r2SCAN, from the optical spectrum predicts that Cr$_3$SiB$_4$ (Pmmm) has a plasma energy of the free electrons of 2.55 eV.
r2SCAN, from the optical spectrum predicts that Cu$_3$YCa (Cmcm) (wavelength: 633, thickness: 10) has a plasma energy of the free electrons of 4.28 eV.
r2SCAN, from the optical spectrum predicts that Ba$_5$O$_4$ (I4/mmm) has a plasma energy of the free electrons of 2.61 eV.